When orthorhombic LaFeO3 (Pnma) is calculated with r2SCAN+U, an upper bound, the polar well depth is 0.0 meV/atom and the barrier height ΔE for switching the polarization from +P to −P is 0.0 meV/atom.